DFT results

Crystal, Space group, Theory, Result
Pt2PdIn, P4/mmm, DFT (r2SCAN), number of 5p electrons per indium atom in filled states 2.0; barycentre of the filled part of the In 5p band referenced to the Fermi energy -4.32 eV
Ga3Pd4Sr2Si, "P-4m2, tetragonal", DFT (r2SCAN), number of 4d electrons per palladium atom in filled states 9.3; barycentre of the filled part of the Pd 4d band referenced to the Fermi energy -3.48 eV; number of 4s electrons per gallium atom in filled states 1.4; barycentre of the filled part of the Ga 4s band referenced to the Fermi energy -6.48 eV; number of 4p electrons per gallium atom in filled states 2.2; barycentre of the filled part of the Ga 4p band referenced to the Fermi energy -2.72 eV
AcLa4N5, "Immm, orthorhombic", DFT (r2SCAN), number of 5f electrons per actinium atom in filled states 0.4; DOS-weighted average of E − E_VBM over occupied Ac 5f states -2.45 eV; number of 2p electrons per nitrogen atom in filled states 4.0; DOS-weighted average of E − E_VBM over occupied N 2p states -1.47 eV
Ti6AlSn, P-6m2, DFT (r2SCAN), number of 5p electrons per tin atom in filled states 3.3; barycentre of the filled part of the Sn 5p band referenced to the Fermi energy -3.30 eV
Y8CN3S4, "R-3m, rhombohedral", DFT (r2SCAN), number of 4d electrons per yttrium atom in filled states 1.7; barycentre of the filled part of the Y 4d band referenced to the Fermi energy -3.58 eV; number of 2p electrons per carbon atom in filled states 3.4; barycentre of the filled part of the C 2p band referenced to the Fermi energy -2.33 eV; number of 2p electrons per nitrogen atom in filled states 4.2; barycentre of the filled part of the N 2p band referenced to the Fermi energy -3.74 eV
Pt3RhMo, "Cm, monoclinic", DFT (r2SCAN), number of 4d electrons per molybdenum atom in filled states 5.1; barycentre of the filled part of the Mo 4d band referenced to the Fermi energy -3.57 eV; number of 4d electrons per rhodium atom in filled states 8.2; barycentre of the filled part of the Rh 4d band referenced to the Fermi energy -3.07 eV; number of 5d electrons per platinum atom in filled states 8.9; barycentre of the filled part of the Pt 5d band referenced to the Fermi energy -4.01 eV
Zr3ZnIn, P21/m, DFT (r2SCAN), number of 5p electrons per indium atom in filled states 2.6; barycentre of the filled part of the In 5p band referenced to the Fermi energy -2.26 eV
Zn2Ni2NbTi2, "R-3m, rhombohedral", DFT (r2SCAN), number of 3d electrons per zinc atom in filled states 9.9; barycentre of the filled part of the Zn 3d band referenced to the Fermi energy -7.26 eV
Cr8P5, "Amm2, orthorhombic", DFT (r2SCAN), number of 3d electrons per chromium atom in filled states 5.1; barycentre of the filled part of the Cr 3d band referenced to the Fermi energy -2.28 eV; number of 3p electrons per phosphorus atom in filled states 3.8; barycentre of the filled part of the P 3p band referenced to the Fermi energy -4.49 eV
Mn3As, I4mm, DFT (r2SCAN), number of 3d electrons per manganese atom in filled states 5.7; barycentre of the filled part of the Mn 3d band referenced to the Fermi energy -2.75 eV; number of 4s electrons per arsenic atom in filled states 1.7; barycentre of the filled part of the As 4s band referenced to the Fermi energy -12.35 eV; number of 4p electrons per arsenic atom in filled states 4.1; barycentre of the filled part of the As 4p band referenced to the Fermi energy -4.80 eV
K2CrCl5·H2O, Pnma, r2SCAN+U, number of 3p electrons per potassium atom in filled states 6.0; DOS-weighted average of E − E_VBM over occupied K 3p states -11.40 eV; number of 3d electrons per chromium atom in filled states 4.2; DOS-weighted average of E − E_VBM over occupied Cr 3d states -1.65 eV; number of 2p electrons per oxygen atom in filled states 5.0; DOS-weighted average of E − E_VBM over occupied O 2p states -5.00 eV
In2Zn4La3, "C2/m, monoclinic", DFT (r2SCAN), number of 5d electrons per lanthanum atom in filled states 2.5; barycentre of the filled part of the La 5d band referenced to the Fermi energy -1.83 eV; number of 4f electrons per lanthanum atom in filled states 0.1; barycentre of the filled part of the La 4f band referenced to the Fermi energy -1.17 eV; number of 3d electrons per zinc atom in filled states 9.9; barycentre of the filled part of the Zn 3d band referenced to the Fermi energy -7.24 eV